Within GAM, VCrB2 (Amm2) is found to have a DOS within ~0.2 eV of E_F of 0.535 states/eV per atom and a mean Fermi velocity ⟨v_F⟩ of 3.564 10⁵ m/s.

a Fe3O4(100) [Fd-3m]/V(100) [Im-3m] stack was studied in r2SCAN+rVV10, where its work of separation per unit area equals 4.64 J m-2, its minimum atom–atom distance between film and substrate equals 1.88 Å and its work function difference (film minus the substrate) equals -0.0106 eV.

A neutral vacant Mn site in Heusler Ni2MnIn (calculated in a cell of 32 atoms) was studied in GGA-PBEsol, where its DOS within ~0.4 eV of E_F equals 0.689 states/eV per atom, its spin polarization P close to the Fermi level equals -29.44 %, its M_tot per cell equals 29.71 μ_B and its largest single-site spin moment (m_max) equals 3.483 μ_B.

Co2In3 (P-3m1) was studied in SevenNet-l3i5 (machine-learned potential), where its lowest zone-center optical phonon frequency (negative if imaginary) equals 88.62 cm^-1.

RbCeAgSe3 (Cmcm) was studied in r2SCAN+rVV10, where its average Rb Bader charge equals 0.81 e, its average Ag Bader charge equals 0.17 e, its average Ce Bader charge equals 1.83 e and its average Se Bader charge equals -0.94 e.

Within HSE06, YSBr (Pmmn) is found to have a calculated bandgap of 3.85 eV.

Within TASK, NiTa2Cl12 (P-1) is found to have a total magnetic moment per atom of 0.13 μB/atom.

Within r²SCAN, BaGaH4I (C2/m) is found to have a hole effective mass at 6° from [10−1] of 1.4 m0, a m_h* (∥ b) of 5.0 m0 and a hole effective mass at 29° from [101] of 5.3 m0.